First-principles data

[r²SCAN] Mg2ScO2(BO3) (P2/m): unit cell volume (18 atoms) = 180.7 Å³, volume per atom = 10.04 Å³
[PBE+SOC] AlB2-type scandium diboride: unit cell volume (Z = 1) = 30.20 Å³
[r²SCAN] FeNi3Pt2 (Cmmm): unit cell volume = 150.5 Å³, number of formula units Z = 2
[GGA-PBEsol] copper (Cu): unit cell volume = 45.44 Å³, number of atoms in the cell = 4
[HSE] La16Ga15AlO48 (R-3): unit cell volume (hexagonal axes) = 2806 Å³, number of formula units Z = 3
[r²SCAN] α-Gd2NCl3: unit cell volume = 541.0 Å³, number of formula units Z = 4, volume per atom = 22.54 Å³
[r²SCAN] ZrCr47C48 (P-62m): unit cell volume = 795.8 Å³, number of formula units Z = 1
[r2SCAN+rVV10] ZrMo3Te6I2 (Cmcm): unit cell volume = 1303 Å³, number of atoms in the cell = 48, volume per atom = 27.14 Å³
[r2SCAN-L] CsRbInBiI6 (F-43m): unit cell volume (Z = 4) = 1983 Å³, volume per atom = 49.58 Å³
[r²SCAN] MnCoAs (F-43m): unit cell volume (12 atoms) = 170.0 Å³
[r²SCAN] YZr2Sn (Cmcm): unit cell volume = 411.8 Å³, number of atoms in the cell = 16
[r²SCAN] LiTlTiO3 (Cmcm): unit cell volume = 314.6 Å³, number of atoms in the cell = 24, volume per atom = 13.11 Å³
[r²SCAN] Ag16Hg8Ge7RuS32 (P1): unit cell volume = 1480 Å³, number of formula units Z = 1
[rev-vdW-DF2] TiTaSe4 (P-1): unit cell volume = 130.4 Å³, number of atoms in the cell = 6
[r²SCAN] Sn2GeSi (P-1): unit cell volume = 2269 Å³, number of formula units Z = 20
[MACE-MPA-0 (machine-learned potential)] GeSiC2 (P-4m2): unit cell volume = 45.73 Å³, number of atoms in the cell = 4
[rVV10] GdPd3 (Pm-3m): unit cell volume = 72.92 Å³, number of formula units Z = 1, volume per atom = 18.23 Å³
[r2SCAN+rVV10] CsLi2TlTiO4 (Pbam): unit cell volume = 547.6 Å³, number of atoms in the cell = 36, volume per atom = 15.21 Å³
[HSE06+D3] 3R-molybdenum disulfide (R3m): unit cell volume (hexagonal axes) = 149.2 Å³, number of formula units Z = 3
[rev-vdW-DF2] WMoS3Se (P3m1): unit cell volume (6 atoms) = 111.6 Å³, volume per atom = 18.59 Å³
[MS1] CsRbTe (F-43m): unit cell volume (12 atoms) = 693.1 Å³
[GGA-PBEsol] GeSiCSn (R3m): unit cell volume (hexagonal axes, 12 atoms) = 221.0 Å³
[GGA-PBEsol] Pb2SbNbO6 (Pmm2): unit cell volume (10 atoms) = 159.8 Å³
[GGA-PBEsol] rock-salt SnAs (Fm-3m): unit cell volume (8 atoms) = 186.4 Å³, volume per atom = 23.30 Å³
[SevenNet-0 (machine-learned potential)] CdHg2ZnS4 (Ama2): unit cell volume = 803.0 Å³, number of formula units Z = 4
[PET-MAD-S 1.6 (machine-learned potential)] Mo3Ag2Cu3 (Amm2): unit cell volume (Z = 2) = 237.9 Å³
[r2SCAN+U] NiThO3 (Pnma): unit cell volume = 243.0 Å³, number of formula units Z = 4
[r²SCAN] LaIr2B2C (I4/mmm): unit cell volume = 157.6 Å³, number of formula units Z = 2
[vdW-DF2] C49 titanium disilicide: unit cell volume (Z = 4) = 186.1 Å³
[r²SCAN] In2S3 (R-3c): unit cell volume (hexagonal axes) = 669.5 Å³, number of formula units Z = 6, volume per atom = 22.32 Å³
[GGA-PBEsol] Rb2KInI4 (P2/m): unit cell volume (Z = 1) = 359.1 Å³, volume per atom = 44.88 Å³
[optPBE-vdW] Sc3HfCu2 (P4/mmm): unit cell volume (6 atoms) = 115.4 Å³, volume per atom = 19.24 Å³